formula; symmetry; theory; layer strain when freed [%]; layer spacing in the crystal [Å]; shortest contact between layers [Å]
Ni5GeTe2; I4/mmm; r²SCAN+rVV10; -0.3; 9.61; 3.87
V5S8; P312; r²SCAN+rVV10; 0.0; 23.68; 3.44